Calculated properties

crystal & space group & system & functional & remark & result \\
\hline
orthorhombic Ga$_{10}$NiPr$_{3}$ & Pmmm & - & DFT (r2SCAN) & - & formation energy per atom -0.6 eV per atom \\
hexagonal In$_{2}$Mg$_{6}$Zn & P$\bar{6}$2m & (10$\bar{1}$0) surface, 14.0 Å slab & DFT-PBEsol & - & E$_{surf}$ 0.7 J m-2 \\
cubic NbTe$_{4}$Tl$_{3}$ & I$\bar{4}$3m & (110) surface & r2SCAN+rVV10 & may be polar & E$_{surf}$ 0.5 J m-2 \\
cubic Fe$_{13}$Si$_{3}$ & Pm$\bar{3}$m & - & DFT (r2SCAN) & - & imaginary permittivity ε″ at 633 nm 25 \\